Calculations on rhombohedral TlY<sub>3</sub>O<sub>6</sub> (R-3, no. 148) (face: (2 1 4)) with a search for surface states (r2SCAN) yield a calculated combined extension of occupied and unoccupied surface states into the gap of 0.82 eV, a calculated band gap narrowing due to occupied surface states of 0.56 eV and a calculated energy depth to which empty surface states extend into the bandgap of 0.25 eV.